Calculated properties

1. Ta5VC6 [C2/m]: DFT (PBEsol) volume of the unit cell (24 atoms) 255.9 Å³, volume per atom 10.66 Å³
2. NbTa2 [P-3m1]: revPBE cell volume V (Z = 1) 57.27 Å³, volume per atom 19.09 Å³
3. MnFe2Rh [I4/mmm]: BEEF-vdW (remark: doubtful: it relaxed to a cell whose proportions differ from the given one's by over 8%) unit cell volume (8 atoms) 106.3 Å³
4. CaPb2 [C2/m]: r²SCAN+rVV10 unit cell volume 351.1 Å³, number of formula units Z 4, volume per atom 29.26 Å³
5. h-BN [P63/mmc]: DFT-LDA volume of the unit cell 34.37 Å³, number of atoms in the cell 4, volume per atom 8.594 Å³
6. C6H22N2O6P2 [P21/c]: r²SCAN+rVV10 volume of the conventional unit cell (76 atoms) 608.0 Å³, volume per atom 8.000 Å³
7. GaNbCGe [R3m]: PET-OMAD-S (machine-learned potential) conventional cell volume (hexagonal axes, 12 atoms) 202.5 Å³, volume per atom 16.87 Å³
8. YIr2In7 [I4/mmm]: r²SCAN+rVV10 cell volume V 445.4 Å³, number of formula units Z 2
9. KFePb2O6 [R3]: DFT-LDA (remark: not the ground state; doubtful: it relaxed to a cell whose proportions differ from the given one's by over 8%) unit cell volume (hexagonal axes, 30 atoms) 402.5 Å³
10. TaNbMo2 [P4/mmm]: DFT (PBEsol) unit cell volume 65.19 Å³, number of formula units Z 1, volume per atom 16.30 Å³
11. PbSn11N16 [P-4m2]: HSE06 hybrid DFT cell volume (Z = 1) 368.5 Å³, volume per atom 13.16 Å³
12. Rb3Cl2I [P-6m2]: MACE-MPA-0+D3(BJ) (machine-learned potential) volume of the conventional unit cell (Z = 1) 233.5 Å³